DFT results

With r2SCAN, we obtain for Cu4FeGe2S7 [No. 5] (at 300 kelvin) a lattice thermal conductivity (a) of 7.4 W/(m K), a lattice thermal conductivity (b) of 7.0 W/(m K) and a lattice thermal conductivity (c) of 7.2 W/(m K).